At the r²SCAN+rVV10 level, C2H9AgN2O2 (P2_1/c) shows an energy above hull of 71 meV/atom, a cohesive energy of 3.93 eV/atom and a density of 2.43 g/cm³.